Simulation summary

* ordered Mo0.75W0.25O3 [Cm], under biaxial strain of +1% in the (001) plane: r2SCAN+rVV10 (remark: doubtful) hole mass (harmonic mean over directions) 1.753 m_e
* Sc2FePt9 [P4/mmm]: DFT (r2SCAN) formation energy -0.84 eV/atom
* CuFe2(P2O7)2 [P21/c]: r2SCAN+U site moments (Cu) -0.69 μB, site moments (Fe) 4.03 μB
* K2AgAs3Se6 [P21/c], arsenic-on-silver antisite defect, in the growth limit that most favours this defect: r2SCAN+rVV10 with HSE06 band edges (remark: further charges may be stable) formation energy with Fermi level in mid gap 1.11 eV
* TiTa2Ge2 [P4/mbm], under +2.25% shear between [001] and [100]: DFT-PBEsol density of states within about 0.2 eV of the Fermi level 0.341 states/eV per atom, energy relative to the unstrained cell 3.435 meV/atom, shear stress 3.061 GPa
* ThCu2In [P63/mmc]: DFT (r2SCAN) resistivity times mean free path along worst axis 19.6 ×10⁻¹⁶ Ω m²
* MgGaAlGeAs4 [I-4]: r2SCANh (remark: without LO-TO splitting) highest zone-center phonon frequency 346 cm-1
* SiO2 (silicon dioxide) [I41/amd], relaxed from anatase: BKS (force field) energy relative to the I41/amd structure -320.9 meV/atom
* ZrCu2Ge2 [I4/mmm]: DFT (r2SCAN) bulk modulus 134 GPa
* Zr3RuIr2Ga3 [P-62m]: DFT (r2SCAN) mean Bader basin volume (Zr) 13.2 Å³, mean Bader basin volume (Ru) 19.8 Å³, mean Bader basin volume (Ir) 23.4 Å³, mean Bader basin volume (Ga) 15.2 Å³
* PtGa2Al6 [Immm]: DFT (r2SCAN) interband ε2 (0.5 eV) 45, interband ε2 (0.75 eV) 24, interband ε2 (1 eV) 16, interband ε2 (1.25 eV) 18, interband ε2 (1.5 eV) 16, interband ε2 (2 eV) 22
* C8H2Cu2N12O [C2/c]: r2SCAN+rVV10 bulk modulus 26 GPa
* LiCa3SbO6 [R-3c], holes: HSE06 + SOC highest power factor over relaxation time (300 K) 23 ×10¹⁰ W/(m K² s), highest power factor over relaxation time (600 K) 33 ×10¹⁰ W/(m K² s), highest power factor over relaxation time (900 K) 34 ×10¹⁰ W/(m K² s)
* InSnI3 [R-3], (0001)-oriented surface, 7.8 Å thin film: hybrid DFT (HSE06) surface energy 0.07 J/m2
* Ba3CeSn2O9 [P-3m1]: DFT (r2SCAN) field gradient Vzz (Ce) -4.83 ×10²¹ V/m², field gradient's asymmetry (Ce) 0.00, field gradient Vzz (Sn) 0.94 ×10²¹ V/m², field gradient's asymmetry (Sn) 0.00
* BaHgOsO6 [C2]: DFT (r2SCAN) electron density of states mass 13 m_e, effective density of conduction states at 300 K 1.1e+21 per cm³, distance to the next conduction band 0.28 eV, hole mass 5.4 m_e, hole density of states mass 11 m_e, effective density of valence states at 300 K 8.8e+20 per cm³
* GaPSe2S2 [C2]: hybrid DFT (HSE06) theoretical band gap 2.64 eV
* CrP2S6 [R3], at T = 300 K: r2SCAN+rVV10 (remark: metallic, and in good metals electrons carry most of the heat; the lattice part leaves out scattering by electrons, so may be too high) lattice thermal conductivity within one 100 nm grain (a) 6.7 W/(m K), lattice thermal conductivity within one 100 nm grain (b) 6.7 W/(m K), lattice thermal conductivity within one 100 nm grain (c) 1.1 W/(m K)
* PdAuZn2 [Pmma]: DFT (r2SCAN) states at the Fermi level per eV per atom of its element (Pd 4d) 0.17, states at the Fermi level per eV per atom of its element (Au 5d) 0.058, states at the Fermi level per eV per atom of its element (Zn 3d) 0.006
* VCoIrAl [F-43m]: DFT (r2SCAN) interband ε2 (3 eV) 23, interband ε2 (5 eV) 9.4
* In5P3As2 [Imm2]: GFN1-xTB (tight binding) lowest optical phonon at the zone centre (negative if imaginary) 34.19 cm⁻¹
* YMg2Zn9 [R-3m]: DFT (r2SCAN) nearest neighbours (Zn–Zn) 2.55 Å, nearest neighbours (Mg–Zn) 2.96 Å, nearest neighbours (Y–Zn) 3.01 Å
* Sb2TeSe2 [R3m], F on Se's site, site 3a at 0 0 0.83, in the growth that favours it most: r2SCAN+rVV10 with HSE06 band edges formation energy with Fermi level at valence band top (charge +1) 0.68 eV
* GaAl5N5P [R3], boron incorporated on the aluminum sublattice (site 1 of 3), sublattice concentration 1/10: DD-RSH-CAM theoretical widest gap near the Fermi level 3.674 eV, theoretical gap between filled and empty levels 3.674 eV
* Cs2ThSnTe4 [P2/m]: hybrid DFT (HSE06) theoretical least direct gap 1.56 eV, theoretical band gap with spin-orbit coupling 1.27 eV, theoretical least direct gap with spin-orbit coupling 1.50 eV
* Ba3Gd2O7 [I4/mmm]: DFT (r2SCAN) spin polarisation of current 100 %
* ordered Ta0.5Nb0.5C [C2/m]: DFT (r2SCAN) theoretical band gap 0.00 eV
* MgZn2Al [Cmcm]: DFT (r2SCAN) quadrupole coupling size (Zn) 9.38 MHz, highest NQR line (Zn) 2.81 MHz, field gradient Vzz (Al) 0.74 ×10²¹ V/m², field gradient's asymmetry (Al) 0.67, quadrupole coupling size (Al) 2.62 MHz, highest NQR line (Al) 0.732 MHz
* La3RhPt2In3 [P-62m]: DFT (r2SCAN) states at the Fermi level per eV per atom of its element (La 5d) 0.84, states at the Fermi level per eV per atom of its element (La 4f) 0.12, states at the Fermi level per eV per atom of its element (Rh 4d) 0.51, states at the Fermi level per eV per atom of its element (Pt 5d) 0.16, states at the Fermi level per eV per atom of its element (In 5s) 0.039, states at the Fermi level per eV per atom of its element (In 5p) 0.68
* BaCaFeF7 [P2/c], (111) surface, ending in F over 3 F: r2SCAN+U moment within spheres of topmost atoms (Fe) 3.94 μB
* HgGeS [P21/m], (20-1)-oriented surface: r2SCAN+rVV10 surface energy 0.30 J/m2
* trirutile zinc tantalate, zinc-on-tantalum antisite defect, in the growth limit that most favours this defect: r2SCAN with HSE06 band edges formation energy with Fermi level in mid gap 0.99 eV